Compound	Space group	Functional	Incompressibility [GPa]
indium aluminum antimonide In2AlSb3	I-4m2	r2SCAN+rVV10	50
calcium platinum germanide Ca2Pt3Ge2	C2/m	r2SCAN	92
Sr-Pt-Zn compound Sr2PtZn	Amm2	r2SCAN	38
hexagonal holmium hydroxide	-	r2SCAN	88
TiIr2	C2/m	MACE-MPA-0 (machine-learned potential)	270
thallium vanadium oxide TlV4O8	Cm	r2SCAN+U	155
Cr3S4-type FeTi2S4	C2/m	r2SCAN	72
P6 Si7 Zn3	I-43m	r2SCAN	93